Q: What does DFT-r2SCAN give for cobalt iridium silicide (Co3IrSi2) (space group Pmc21)?
A: The states at Fermi level with spin-orbit coupling is 0.49 per eV per atom and the cohesive energy with spin-orbit coupling is 5.29 eV/atom.

Task: estimate the DFT-r2SCAN result for Ba3Pt2Zn4 (space group C2/m).
Answer: states at Fermi level with spin-orbit coupling 0.66 per eV per atom

Q: What does DFT-r2SCAN give for the Pt-Ag compound Pt2Ag3 (space group Pm)?
A: The states at Fermi level with spin-orbit coupling is 0.46 per eV per atom.

Q: What does DFT-r2SCAN give for the La-Mg-Cu-Au compound La2Mg4CuAu (space group Amm2)?
A: The states at Fermi level with spin-orbit coupling is 0.56 per eV per atom.

Q: What does r²SCAN+rVV10 give for cobalt niobium telluride (CoNbTe5) (space group Cmcm)?
A: The states at Fermi level with spin-orbit coupling is 0.41 per eV per atom.

Task: estimate the DFT-r2SCAN result for Ca2Pt3ZnSi4 (space group P-4m2).
Answer: states at Fermi level with spin-orbit coupling 0.36 per eV per atom and cohesive energy with spin-orbit coupling 4.83 eV/atom

Q: What does DFT-r2SCAN give for Ac3I2O10 (space group I4/mmm)?
A: The states at Fermi level with spin-orbit coupling is 0.12 per eV per atom.

Q: What does DFT-r2SCAN give for the Pd-Au-Zn compound Pd4AuZn5 (space group P4/mmm)?
A: The states at Fermi level with spin-orbit coupling is 0.24 per eV per atom.

Q: What does r²SCAN+rVV10 give for the In-Sn-Bi compound In4SnBi4 (space group I4/m)?
A: The states at Fermi level with spin-orbit coupling is 0.58 per eV per atom.

Q: What does DFT-r2SCAN give for PaNp5S6 (space group C2/m)?
A: The states at Fermi level with spin-orbit coupling is 0.66 per eV per atom.

Q: What does DFT-r2SCAN give for the Ru-Pd-Pt compound RuPd3Pt4 (space group I4/mmm)?
A: The states at Fermi level with spin-orbit coupling is 1.30 per eV per atom.

Q: What does DFT-r2SCAN give for the Hf-Pt-Zn compound HfPt2Zn (space group Pmmn)?
A: The states at Fermi level with spin-orbit coupling is 0.31 per eV per atom and the cohesive energy with spin-orbit coupling is 5.42 eV/atom.